Simulation summary

1. MgVSiO4 in Pnma: DFT-HSE06 calculated band gap 3.6 eV
2. monoclinic ordered Mg0.25Zn0.5Hg0.25Se in C2, monoclinic: DFT-HSE06 calculated band gap 1.9 eV
3. Ge0.625Zn0.375Se in Pnma, random alloy: DFT-HSE06 (remark: The cell didn't keep the structure that is given, since its atoms moved up to 1.7 Å from their sites and it was strained by 10%, so its values are those of a distorted form; The semilocal gap was 0.05 eV narrower at other k-points than at the end members' valleys, so the gap is too wide by about that) calculated band gap 1.6 eV
4. chalcopyrite AgGaS2 in I-42d, on the r2SCAN structure: CAM-B3LYP calculated band gap 4.9 eV; vs observed: band gap = 2.68 eV (chalcopyrite)
5. tetragonal MgZr2Zn2 in P4/mbm, tetragonal: DFT-r2SCAN calculated band gap 0.0 eV
6. Zn5S2Se2Te in R3m: HISS calculated band gap 1.7 eV
7. monoclinic BiGaAl2O6 in C2/c, monoclinic: DFT-r2SCAN calculated band gap 3.2 eV
8. CaY2Cu2Au in I4mm, on the lattice of CaY2Pt2Au: DFT-HSE06 calculated band gap 0.0 eV
9. hexagonal SrZnOTe in P63mc, hexagonal, -1.5% biaxial strain in the (10-10) plane: DFT-HSE06 calculated band gap 2.9 eV
10. Tl3Y2NpS6 in C2/m: DFT-HSE06 calculated band gap 2.3 eV
11. tetragonal ZnTaNO2 in I4/mcm, tetragonal: DFT-r2SCAN calculated band gap 0.5 eV
12. NbW2S5Te in Cm, sheet, 1 layer: mBEEF calculated band gap 0.0 eV
13. Cu2NiTaO6 in P1: DFT-HSE06 calculated band gap 1.7 eV
14. Ti2Zn2Sn in Cmmm: DFT-HSE06 calculated band gap 0.0 eV
15. ZnCoTeO6 in P-31c: r²SCAN+U calculated band gap 1.4 eV
16. MgInIO6 in P-31c: DFT-HSE06 calculated band gap 3.7 eV
17. orthorhombic CaPdPb in Pnma, orthorhombic: DFT-HSE06 calculated band gap 0.0 eV
18. orthorhombic PuOCl2 in Immm, orthorhombic: DFT-HSE06 calculated band gap 2.1 eV
19. MgAt2 in P42/nmc: r²SCAN+D4+SOC calculated band gap 2.0 eV
20. SrPb2O2I2 in C2/m, +3% biaxial strain in the (001) plane, other dimensions held: DFT-HSE06 calculated band gap 3.4 eV
21. thortveitite-type scandium disilicate: r²SCANh calculated band gap 6.0 eV
22. orthorhombic acetic acid (C2H4O2): PBEsol+D3(BJ) calculated band gap 5.0 eV
23. orthorhombic Y3Pt in Pnma, orthorhombic: DFT-HSE06 calculated band gap 0.0 eV
24. delta′-strontium metasilicate: DFT-r2SCAN calculated band gap 5.5 eV
25. cubic Ni2CuZn in Fm-3m, cubic, on the lattice of Ni2CuSn: DFT-PBEsol calculated band gap 0.0 eV
26. monoclinic La(SH)S in P21/m, monoclinic: DFT-HSE06 calculated band gap 3.4 eV
27. rhombohedral zinc(II) selenide (ZnSe) in R3m, rhombohedral: DSH calculated band gap 2.9 eV; vs observed: ZnSe (cubic, F-43m): band gap = 2.67 eV (300 K)
28. Ca3SbP in C2/m: DFT-HSE06 calculated band gap 1.3 eV
29. orthorhombic strontium stannate (SrSnO3) in Imma, orthorhombic, +1.5% shear strain between [010] and [100]: DFT-PBEsol calculated band gap 1.9 eV; vs observed: SrSnO3 (Pnma): optical gap = 3.88 eV (298 K, direct allowed, undoped sample, UV-visible absorption)
30. Cs2HgGaI3 in Immm: DFT-HSE06 calculated band gap 0.2 eV
31. tetragonal CaEu5Zn4Ga2 in I4/mmm, tetragonal: DFT-r2SCAN calculated band gap 0.0 eV
32. CaLaNiCu in Amm2: DFT-HSE06 calculated band gap 0.0 eV